[r²SCAN with the gap of HSE06, with independent particles] BiAl(BO₃)₂ in C2: largest principal static electronic refractive index n(0) = 1.78, WDD single-effective-oscillator energy Eo = 10.0 eV
[r²SCAN, with independent particles] KAlTiO₄ in P31c, gap: own: largest principal static electronic refractive index n(0) = 1.73, WDD single-effective-oscillator energy Eo = 8.8 eV